First-principles data

BaCoF4 (space group Cc); r²SCAN+U; high-frequency edge of the phonon DOS 507 cm^-1; highest zone-centre LO frequency 506 cm^-1
orthorhombic Pd<sub>3</sub>Te<sub>2</sub>(010)/tetragonal HfSiS(001); r²SCAN+rVV10; work of separation (WoS) 0.85 J m⁻²; minimum atom–atom distance between film and substrate 2.33 angstrom; work function of the film minus that of the substrate -0.01 eV